crystal	space group	method	result
HfRh3	R-3m	r2SCAN+SOC	volume of the conventional unit cell (hexagonal axes, 12 atoms) 180.0 Å³
Ni2GaSi3	Pn-3m	DFT-r2SCAN	volume of the conventional unit cell (Z = 2) 159.7 Å³; volume per atom 13.31 Å³
SrPdAu4	P-6m2	DFT-r2SCAN	volume of the conventional unit cell (Z = 1) 124.4 Å³
Ta8Zr3Nb	C2/m	DFT-PBEsol	volume of the conventional unit cell 448.6 Å³; number of formula units Z 2; volume per atom 18.69 Å³
HfZrCr4N6	P3m1	DFT-PBEsol	volume of the conventional unit cell 114.5 Å³; number of atoms in the cell 12
A15 V3Pt	Pm-3n	SCAN	volume of the conventional unit cell 107.9 Å³; number of formula units Z 2
MgHfCu4	F-43m	optB88-vdW	volume of the conventional unit cell 346.4 Å³; number of formula units Z 4; volume per atom 14.43 Å³
InGaN2	P3m1	PET-MAD-S 1.6 (machine-learned potential)	volume of the conventional unit cell 53.77 Å³; number of formula units Z 1; volume per atom 13.44 Å³
SrMg2PAs	Cm	MS1	volume of the conventional unit cell (Z = 2) 243.6 Å³; volume per atom 24.36 Å³
CdZnSeTe	R3m	Stillinger-Weber (force field)	volume of the conventional unit cell (hexagonal axes) 334.0 Å³; number of formula units Z 3; volume per atom 27.83 Å³
AlGaZnO4	R3m	DFT-PBE	volume of the conventional unit cell (hexagonal axes, Z = 3) 224.7 Å³
MgAl3SnN5	I-4	DFT-r2SCAN	volume of the conventional unit cell (80 atoms) 936.0 Å³
MnAlO3	Pnma	DFT-r2SCAN	volume of the conventional unit cell 194.2 Å³; number of formula units Z 4; volume per atom 9.710 Å³
Ba2LaTaO6	R-3	DFT-PBEsol	volume of the conventional unit cell (hexagonal axes) 475.8 Å³; number of atoms in the cell 30
KSn30TcSe32	P1	r2SCAN+rVV10	volume of the conventional unit cell 1736 Å³; number of atoms in the cell 64
ordered Sr1.5Ca0.5Bi3	C2	MACE-MPA-0 (machine-learned potential)	volume of the conventional unit cell (20 atoms) 721.1 Å³